DFT results

Q: What does r2SCAN give for SrAg3Ga3 intermetallic (R-3m, #166)?
A: The per-atom electron population of the occupied Ag(4d) states is 9.8, the normalized first moment of the occupied Ag 4d projected density of states about EF is -5.15 eV, the per-atom electron population of the occupied Ga(4s) states is 1.3, the normalized first moment of the occupied Ga 4s projected density of states about EF is -6.10 eV, the per-atom electron population of the occupied Ga(4p) states is 2.4 and the normalized first moment of the occupied Ga 4p projected density of states about EF is -3.27 eV.

Q: What does r2SCAN give for La3Au3Ga intermetallic (C2/m, #12)?
A: The per-atom electron population of the occupied La(5d) states is 2.2, the normalized first moment of the occupied La 5d projected density of states about EF is -2.18 eV, the per-atom electron population of the occupied La(4f) states is 0.2, the normalized first moment of the occupied La 4f projected density of states about EF is -1.97 eV, the per-atom electron population of the occupied Au(5d) states is 9.5 and the normalized first moment of the occupied Au 5d projected density of states about EF is -4.97 eV.

Task: estimate the r2SCAN result for MgZr6Zn5 intermetallic (Immm, #71).
Answer: per-atom electron population of the occupied Zr(4d) states 3.5, normalized first moment of the occupied Zr 4d projected density of states about EF -1.61 eV, per-atom electron population of the occupied Zn(3d) states 9.9 and normalized first moment of the occupied Zn 3d projected density of states about EF -7.21 eV

Task: estimate the r2SCAN+rVV10 result for H9Si3N (P-1, #2).
Answer: per-atom electron population of the occupied N(2p) states 4.6, mean energy of the filled nitrogen 2p states measured from the valence band edge -3.58 eV, per-atom electron population of the occupied H(1s) states 1.1, mean energy of the filled hydrogen 1s states measured from the valence band edge -3.31 eV, per-atom electron population of the occupied Si(3p) states 2.1 and mean energy of the filled silicon 3p states measured from the valence band edge -3.08 eV